Calculated properties

We ran DFT (r2SCAN) on CoCaN (space group P4₂/mmc, #131) and found that its maximum local magnetic moment is 1.40 μB, its μ_0M is 0.00 T and its energy advantage of parallel spin alignment over the best alternative arrangement is -241 meV per magnetic atom.
When CrSeCl (space group Pmmn, #59) is calculated with DFT (PBE), the maximum local magnetic moment is 2.76 μB, the μ_0M is 0.46 T and the energy advantage of parallel spin alignment over the best alternative arrangement is 0.1 meV per magnetic atom.
When K₃Fe₂P₃O₁₂ (space group C2/c, #15) is calculated with r2SCAN+U, the maximum local magnetic moment is 4.00 μB, the μ_0M is 0.00 T and the energy advantage of parallel spin alignment over the best alternative arrangement is -11 meV per magnetic atom.
When SnCo₁₃La₆ (space group I4/mcm, #140) is calculated with DFT (r2SCAN), the maximum local magnetic moment is 1.89 μB, the μ_0M is 0.64 T, the abs(P(E_F)) is 31 % and the energy advantage of parallel spin alignment over the best alternative arrangement is 12 meV per magnetic atom.